Simulation summary

[r²SCAN] Ag₃Te (#194), (0001) slab, 9.5 Å thick layer: electron work function = 4.22 eV
[r²SCAN+rVV10] P4/mmm TiAlN₂(001) [rock salt (100)]/P6₃/mmc La(0001): separation work = 1.60 J m⁻², shortest film–substrate distance = 2.78 Å, Φ(film) − Φ(substrate) = -1.73 eV
[HSE06] Tl₂NpI₂Cl₄ (#12): theoretical band gap = 2.43 eV
[r²SCAN] rutile TiO2 (P42/mnm): high-frequency dielectric constant = 7.00 [experiment: electronic permittivity 7.33 (rutile, low temperature)]
[r²SCAN+rVV10] P4₁2₁2 TeO₂(110)/R3̄m YOF(0001): separation work = 0.45 J m⁻², shortest film–substrate distance = 2.36 Å, interfacial dipole energy = -0.35 eV
[r²SCAN] InVO₂(SeO₃)₂ (#6): hole effective mass along [010] = 2.0 m_0, hole effective mass mh* at 4° from the (100) normal = 4.2 m_0, mh at 4° to [001] = 5.3 m_0
[LDA] HfRu₂As₂ (#139): softest optical mode frequency at q = 0 (negative if unstable) = 48.83 cm-1
[r²SCAN] HeV₈C₈ (#44), without spin polarization: calculated density = 5.52 g cm⁻³, E_coh per atom = 5.94 eV atom⁻¹, density of states at the Fermi level = 0.332 per eV per atom
[r²SCAN+U] BaFeMo₂O₈ (#12): EFG tensor eigenvalue Vzz for Mo = 5.70 ×10²¹ V/m², electric field gradient asymmetry η at the molybdenum nucleus = 0.00, Mo NQCC (absolute value) = 3.03 MHz, maximum molybdenum nuclear quadrupole resonance (NQR) frequency = 0.909 MHz
[r²SCAN] AcNiGa2 (Cmmm): avg. Bader vol. (Ac) = 25.6 Å³, avg. Bader vol. (Ni) = 16.5 Å³, avg. Bader vol. (Ga) = 21.2 Å³
[r²SCAN with HSE06 band edges] B-Ta2O5 (C2/c), Re on Ta's site: unpaired-electron count n_unp at a net charge of +2 = 0.00, unpaired-electron count n_unp at a net charge of +1 = 1, unpaired-electron count n_unp at a net charge of 0 = 2, unpaired-electron count n_unp at a net charge of -1 = 3, unpaired-electron count n_unp at a net charge of -2 = 2, unpaired-electron count n_unp at a net charge of -3 = 1
[PET-MAD-S 1.6 (machine-learned potential)] SrCa3Ag8Al8 (I4mm): ΔHf = -0.25 eV atom⁻¹